First-principles data

| crystal | symmetry | case | theory | remark | result |
|---|---|---|---|---|---|
| orthorhombic ordered Ta0.5Nb0.5NiB | Amm2, #38 | - | r2SCAN meta-GGA | - | absolute value of eQV_zz/h at the niobium nucleus 19.3 MHz; Nb NQR frequency ν_NQR (highest line) 3.22 MHz |
| Mn4VN5 | P63/mmc | neutral N vacancy | r2SCAN meta-GGA | - | total magnetic moment difference (cell with one vacancy minus perfect cell) 0.59 μB |
| Fe2Co3Ge | P-3m1 | -3% uniaxial strain along [0001], other dimensions held | DFT (PBEsol) | - | lowest ω_opt(Γ) (< 0 if imaginary) 158.2 1/cm |
| tetragonal Rb4AuBrCl2 | I4/mmm, #139 | - | HSE06 hybrid DFT | - | computed E_g^dir 4.37 eV; computed fundamental gap including spin–orbit effects 4.12 eV; computed direct band gap with SOC 4.12 eV |
| rhombohedral Ba2SrV2O8 | R-3m, #166 | - | r2SCAN meta-GGA | - | valence-band separation E_v1 − E_v2 0.00 eV |
| orthorhombic La3Pd2Zn2Si4 | Immm, #71 | - | r2SCAN meta-GGA | - | La 5d PDOS at E_F (states/eV/La atom) 0.67; La 4f PDOS at E_F (states/eV/La atom) 0.065; Pd 4d PDOS at E_F (states/eV/Pd atom) 0.17; Zn 3d PDOS at E_F (states/eV/Zn atom) 0.007; Si 3p PDOS at E_F (states/eV/Si atom) 0.33 |
| In4Sn3O12(001) (P-1)/NaHoS2(0001) (R-3m) interface | - | - | r²SCAN+rVV10 with HSE06 band edges | 4f levels left out | valence band offset E_v(film) − E_v(substrate) -2.06 eV; conduction band offset E_c(film) − E_c(substrate) -2.39 eV |
| rhombohedral indium(II) telluride | R-3m, #166 | As_Te center, in the growth that favours it most | r²SCAN+rVV10 with HSE06 band edges | - | defect formation energy at the valence band maximum (q = 0) 0.87 eV; defect formation energy at the valence band maximum (q = -1) 0.89 eV |